Crystal & Symmetry & Functional & Enthalpy of formation [eV atom⁻¹] \\
\hline
KTaB2O6 & Pmn21 & DFT (r2SCAN) & -2.8 \\